DFT results

Crystal  Space group  Functional  Energy above the convex hull [meV per atom]  Atomisation energy per atom [eV/atom]  Density of states at the Fermi energy [per eV per atom]  Bare Sommerfeld coefficient [mJ/(mol K²)]  Density ρ [g cm⁻³]  DFT+SOC formation energy [eV/atom]
Rb<sub>2</sub>Pu<sub>2</sub>SnSe<sub>6</sub>  C2/m  r²SCAN+rVV10  59  4.01  0.05  1.3  5.71  -1.384